{"compound": "AlCu", "space_group": "P-6m2", "method": "r²SCAN", "unit-cell volume (Z = 1) [Å³]": 26.48}
{"compound": "trigonal LaAlPbGe", "space_group": "P3m1", "method": "SevenNet-0 (machine-learned potential)", "unit-cell volume [Å³]": 217.9, "number of formula units Z": 2}
{"compound": "monoclinic ordered Ag₂Te₀.₅S₀.₅", "space_group": "P2₁", "method": "r2SCAN+rVV10", "cell volume (12 atoms) [Å³]": 250.0}
{"compound": "trigonal SnCd₂SSe₂", "space_group": "P3m1", "method": "GGA-PBEsol", "cell volume V (Z = 1) [Å³]": 136.1, "volume per atom [Å³]": 22.69}
{"compound": "Ti8FeNi3", "space_group": "P4/mmm", "method": "r²SCAN", "conventional cell volume [Å³]": 172.0, "number of atoms in the cell": 12}
{"compound": "monoclinic ordered Zn₀.₅Cd₀.₅SnO₃", "space_group": "Cm", "method": "SCAN", "cell volume (20 atoms) [Å³]": 259.5}
{"compound": "BaSiN2", "space_group": "I-42d", "method": "r2SCAN+rVV10", "conventional cell volume (16 atoms) [Å³]": 229.0}
{"compound": "orthorhombic Ca₅Pb₂O₈", "space_group": "Immm", "method": "r²SCAN", "cell volume [Å³]": 460.2, "number of formula units Z": 2}